## α-titanium
r²SCAN results
conventional cell volume (2 atoms): 34.70 Å³

## BaSrSn2S6 [Imm2]
GGA-PBEsol results
unit cell volume (20 atoms): 488.8 Å³

## Ag3AsS4 [Pmn21]
PET-OMat-S (machine-learned potential) results
conventional cell volume (Z = 2): 371.7 Å³
volume per atom: 23.23 Å³

## Co4SnP10 [R3m]
GGA-PBE results
cell volume (hexagonal axes): 733.9 Å³
number of formula units Z: 3

## Mn3Co2 [C2/c, no. 15]
r²SCAN results
unit-cell volume: 202.9 Å³
number of atoms in the cell: 20

## sodium indate [R-3m, no. 166]
GGA-PBEsol results
cell volume V (hexagonal axes, 12 atoms): 149.5 Å³

## Y2In3N5 [R3m, no. 160]
r²SCAN results
unit cell volume (hexagonal axes): 466.8 Å³
number of atoms in the cell: 30
volume per atom: 15.56 Å³

## HfNb2Mo3N6 [P3m1, no. 156]
r²SCAN results
cell volume: 126.7 Å³
number of atoms in the cell: 12
volume per atom: 10.56 Å³

## GaAlP2 [Cm, no. 8]
GGA-PBEsol results
volume of the conventional unit cell: 324.7 Å³
number of formula units Z: 4

## Rb2K2Sr3CaSb4 [Fmm2]
optB88-vdW results
unit cell volume (48 atoms): 2107 Å³

## TaNbMo2 [Pmmm, no. 47]
r²SCAN results
unit cell volume: 66.70 Å³
number of formula units Z: 1
volume per atom: 16.68 Å³

## NaBCl4 [Cmcm, no. 63]
GGA-PBEsol results
cell volume V (24 atoms): 579.5 Å³

## WMo4Al [C2/m, no. 12]
r²SCAN results
conventional cell volume (Z = 2): 186.0 Å³

## Sc6PuO12 [R-3]
r2SCAN+U results
conventional cell volume (hexagonal axes): 672.6 Å³
number of formula units Z: 3

## Ta3C2 [R3m]
r²SCAN results
conventional cell volume (hexagonal axes, Z = 3): 191.7 Å³

## LiSrPd [Immm, no. 71]
r²SCAN results
unit-cell volume: 299.0 Å³
number of formula units Z: 4
volume per atom: 24.92 Å³